crystal, space group, system, functional, remark, result
Ta2Te3, C2/m, -, r2SCAN+rVV10, -, "barrier to sliding 2.24 meV/Å²; barrier to sliding, at the harder gap if there are two 2.24 meV/Å²"
La₂NTe, "Cccm, orthorhombic", "substitutional Br impurity at the Te site, 1 in 8", hybrid DFT (HSE06), doubtful: it includes the strain energy of another functional's geometry, substitution energy 0.06 eV
Ir₃Si₂, "P3̄m1, trigonal", -, DFT (r2SCAN), -, mean phonon frequency (Ir) 144 cm-1; mean phonon frequency (Si) 350 cm-1
SrTeO₃·H₂O, "P2₁/c, monoclinic", hole carriers, HSE06 + spin-orbit coupling, "The holes are so heavy that they may hop rather than move in bands, which the calculation assumes", highest power factor over relaxation time (300 K) 6.2 ×10¹⁰ W/(m K² s); highest power factor over relaxation time (600 K) 8.1 ×10¹⁰ W/(m K² s); highest power factor over relaxation time (900 K) 8.5 ×10¹⁰ W/(m K² s)
Mn3B4, Immm, -, DFT-PBEsol, -, net moment 0.28 μB per atom
BaNiS2, P4/nmm, "neutral Ni vacancy, Ni-rich", DFT (r2SCAN), -, defect formation energy 1.04 eV
InTi₂Sb₃, "P4̄m2, tetragonal", -, DFT (r2SCAN), -, field gradient Vzz (Ti) -1.74 ×10²¹ V/m²; field gradient's asymmetry (Ti) 0.82; quadrupole coupling size (Ti) 10.4 MHz; highest NQR line (Ti) 2.06 MHz; field gradient Vzz (In) -8.44 ×10²¹ V/m²; field gradient's asymmetry (In) 0.02
Ag₂LaSrSi₂, "P3̄m1, trigonal", -, HISS+SOC, -, density of states within about 0.2 eV of the Fermi level 0.316 states/eV per atom
Cu₂AgSb₄, "R3̄m, rhombohedral", -, PET-OMat-S (machine-learned potential), -, lowest optical phonon at the zone centre (negative if imaginary) 41.35 cm⁻¹
ZnAl3, Pm-3m, -, DFT (r2SCAN), -, plasma frequency 12.17 eV; rms Fermi velocity 16.0 ×10⁵ m/s; resistivity times mean free path 5.53 ×10⁻¹⁶ Ω m²
Ca₃Sb₂, "P3̄m1, trigonal", -, r2SCAN+rVV10 shifted to the HSE06 gap, -, refractive index at long wavelengths 2.86; electronic permittivity 8.20; refractive index at 589 nm 3.66; birefringence at long wavelengths 0.060; birefringence at 589 nm 0.100; onset of direct absorption at 1 per μm 1.99 eV
Ga₂Ag₂STe₃, "Pm, monoclinic", P1 order with 50% unlike pairs, DFT (r2SCAN), -, density 5.573 g/cm³; mean distance to the nearest neighbour 2.511 Å; lattice constant a 7.477 Å; lattice constant b 8.665 Å; lattice constant c 7.510 Å; β of the conventional cell 109.4 °
IrCuLaP₂, "I4̄m2, tetragonal", -, DFT-PBEsol, -, lowest optical phonon at the zone centre (negative if imaginary) 58.08 cm⁻¹; resistivity from phonons at 300 K (in the basal plane) 94.96 μΩ cm; resistivity from phonons at 300 K (along c) 52.29 μΩ cm; electron-phonon coupling constant λ 0.901; electrons' mean free path at 300 K 2.702 nm
La₅Ge₆, "Cmmm, orthorhombic", -, DFT (r2SCAN), -, shear modulus 36.4 GPa; Young's modulus 92.7 GPa; Poisson ratio 0.27; density 6.52 g/cm³; hydrostatic bulk modulus 67.9 GPa; universal anisotropy index 1.1
La2Au3Si, Fmmm, -, DFT (r2SCAN), -, energy of formation -0.90 eV per atom
cubic HfPbO₃, -, -, DFT (r2SCAN), -, mean Bader charge (Pb) 1.41 e; mean Bader charge (Hf) 2.71 e; mean Bader charge (O) -1.37 e